Simulation summary

ordered In0.5Ga0.5Se0.75Te0.25 (Cm, no. 8), under biaxial strain of +1% in the (100) plane | rVV10 | lowest Γ-point phonon frequency excluding acoustic modes (imaginary reported as negative) 40.61 cm⁻¹
CuZn2MnSe4 (I-42m, no. 121), at T = 300 K | DFT (r2SCAN) (remark: metallic, and in good metals electrons carry most of the heat; the lattice part leaves out scattering by electrons, so may be too high) | κph 9.4 W/(m K) | lattice thermal conductivity without isotope scattering 9.6 W/(m K) | κL at 100 nm grain size 4.5 W/(m K) | phonon thermal diffusivity 5.3 mm²/s | volumetric heat capacity at constant volume 1.75 MJ/(m³ K) | anharmonic phonon line width in % of frequency (heat-capacity-weighted average) 1.5
Sn2VF6 (P-3m1) | r2SCAN+U | energy above the ground-state hull 103 meV/atom | D_calc 4.76 g/cm3 | E_form (SOC) -2.520 eV/atom
Sr2MnNpS6 (P21/c) | DFT (r2SCAN) | density of states at the Fermi level with spin-orbit coupling 0.04 per eV per atom
AuSnF (C2, no. 5) | DFT (r2SCAN) | unscreened plasma energy of the conduction electrons 3.88 eV | lowest bare plasma energy over all polarisations 2.75 eV | solar-weighted absorptance of an optically thick sample 49 % | luminous transmittance of a 10 nm thick film 31 % | width of the hyperbolic region 0.00 eV | mean interband ε″ (800–2500 nm) 16
WRu3AlGa (I4/mmm, no. 139) | hybrid DFT (HSE06) | calculated VBM–CBM gap 0.00 eV
MgLaCu2 (P63/mmc) | hybrid DFT (HSE06) | near-Fermi-level density of states (DOS, window half-width ≈ 0.4 eV) 0.593 states/eV per atom
GaAlO3 (R32, no. 155), silicon atom occupying a gallium lattice site, in the growth limit that most favours this defect | r2SCAN with HSE06 band edges | E_form (EF at midgap) 0.30 eV
FeRuRhGe (F-43m) | MACE-MPA-0 (machine-learned potential) | longitudinal wave velocity of the polycrystalline aggregate 5.870 km s⁻¹ | polycrystalline shear wave velocity 2.823 km s⁻¹ | Debye temperature ΘD from the average sound velocity 394.4 K
HgBeTe2 (Pmc2_1, no. 26) | r2SCAN+rVV10 and r2SCAN | elastic tensor component C44 20.1 GPa | elastic tensor component C55 19.4 GPa | elastic tensor component C66 20.4 GPa
Ta2Nb5Au (I4/mmm, no. 139) | DFT (r2SCAN) | formation energy from the elements -0.04 eV/atom
Pm-3m VIr3(110) on R3m GeTe(11-20) | r2SCAN+rVV10 with HSE06 band edges (remark: this method failed a lab check: a barrier's change between two metals on one substrate) | n-type SBH 0.79 eV